First-principles data

formula & symmetry & functional & result \\
\hline
tetragonal Ag2CuAsO4 & I-4, No. 82 & DFT-r2SCAN & conventional cell volume 224.0 Å³; number of atoms in the cell 16; volume per atom 14.00 Å³ \\
tetragonal Ti-Pd compound Ti5Pd & P4/mmm, No. 123 & DFT-HSE06 & conventional cell volume (6 atoms) 99.99 Å³ \\
orthorhombic potassium tantalum oxide (KTaO3) & Cmmm, No. 65 & PET-OMat-S (machine-learned potential) & conventional cell volume (Z = 4) 275.7 Å³; volume per atom 13.78 Å³ \\
orthorhombic Ta-Ti-Fe compound TaTiFe & Imma, No. 74 & DFT-r2SCAN & conventional cell volume 180.4 Å³; number of atoms in the cell 12 \\
monoclinic calcium yttrium sulfide (Ca5YS6) & C2/m, No. 12 & DFT-r2SCAN & conventional cell volume 541.7 Å³; number of formula units Z 2 \\
trigonal ZrHfS3Te & P3m1, No. 156 & r2SCAN+rVV10 & conventional cell volume (6 atoms) 149.5 Å³; volume per atom 24.91 Å³ \\
trigonal sodium silver chloride (NaAgCl2) & P3m1, No. 156 & DFT-r2SCAN & conventional cell volume (Z = 3) 259.2 Å³ \\
hexagonal Ca-Mg-Co compound CaMg9Co2 & P6/mmm, No. 191 & CHGNet 0.3.0 (machine-learned potential) & conventional cell volume (Z = 1) 263.3 Å³ \\
hexagonal Sr6SiSn2 & P-62m, No. 189 & DFT-r2SCAN & conventional cell volume 331.0 Å³; number of atoms in the cell 9 \\
rhombohedral ordered Rb0.8Cs0.2H & R-3m, No. 166 & DFT-HSE06 & conventional cell volume (hexagonal axes) 849.9 Å³; number of atoms in the cell 30 \\
tetragonal Lu-Os compound Lu2Os & I4/mcm, No. 140 & DFT-PBE & conventional cell volume 274.6 Å³; number of formula units Z 4 \\
YSc3GaN5 & Cm & PET-OMAD-S (machine-learned potential) & conventional cell volume (20 atoms) 230.4 Å³ \\
KLiBi2O6 & R3 & DFT-PBEsol & conventional cell volume (hexagonal axes) 410.7 Å³; number of formula units Z 3 \\
tetragonal indium aluminum antimonide (In2AlSb3) & I-4m2, No. 119 & PET-OMat-S (machine-learned potential) & conventional cell volume (Z = 2) 411.4 Å³ \\
trigonal Ti3VC2P2 & P-3m1, No. 164 & DFT-PBEsol & conventional cell volume (16 atoms) 189.2 Å³ \\
orthorhombic Ge2Si3 & Imm2, No. 44 & PET-OMat-S (machine-learned potential) & conventional cell volume 432.4 Å³; number of formula units Z 4 \\